- Cs3Na(CO3)2 (space group P-3m1): r2SCAN meta-GGA electron mass (in the ab plane) 0.68 m_e, electron mass (along c) 0.40 m_e
- Mn2VF6 (space group P42/mnm): r2SCAN+U electron mass (in the ab plane) 0.57 m_e, electron mass (along c) 0.54 m_e
- BaCo2V2O8 (space group I4_1/acd): r2SCAN+U electron mass (in the ab plane) 7.4 m_e, electron mass (along c) 8.1 m_e
- Sm3FeAlS7 (space group P6_3): r2SCAN meta-GGA electron mass (along c) 1.9 m_e